Calculations on O7Rb2Sb2V2 (P-3m1) with PBE+U yield a unit-cell volume of 274.6 Å³ and a number of atoms in the cell of 13.

With DFT-PBEsol, we obtain for Al2AsSb (P-4m2) a volume of the conventional unit cell of 104.0 Å³ and a number of atoms in the cell of 4.

With DFT-PBEsol, we obtain for cubic Laves phase Mg2Th a unit cell volume of 605.7 Å³ and a number of formula units Z of 8.

Calculations on Au3AgCu2 (P4/mmm) with EAM (force field) yield a cell volume V of 91.32 Å³ and a number of formula units Z of 1.

Calculations on PbHg2S3 (C2) with HSE06+D3 yield a conventional cell volume (12 atoms) of 291.4 Å³ and a volume per atom of 24.28 Å³.

With DFT-PBEsol, we obtain for KSc3Te6Tl (C2) a unit-cell volume of 708.2 Å³ and a number of formula units Z of 2.

Calculations on CrGe3La (P63/mmc) with CHGNet 0.3.0 (machine-learned potential) yield a cell volume (10 atoms) of 191.6 Å³.

Calculations on Na2Ti6O13 (sodium hexatitanate) (C2/m) with DFT-r2SCAN yield a cell volume of 511.6 Å³ and a number of atoms in the cell of 42.

With DFT-PBE, we obtain for cotunnite-type zirconia (Pnma) a conventional cell volume of 124.0 Å³ and a number of atoms in the cell of 12.

With r²SCAN+rVV10, we obtain for Au2S4SnSr (I222) a volume of the conventional unit cell (Z = 2) of 398.4 Å³.

Calculations on Ag5Sb (R32) with DFT-PBEsol yield a volume of the unit cell (hexagonal axes) of 322.1 Å³ and a number of atoms in the cell of 18.

Calculations on CoFeRhSi (F-43m) with MACE-MPA-0 (machine-learned potential) yield a unit-cell volume (16 atoms) of 195.8 Å³.